SrO6Br2 [C2/c] | PBE0 | volume of the unit cell: 603.8 Å³ | number of atoms in the cell: 36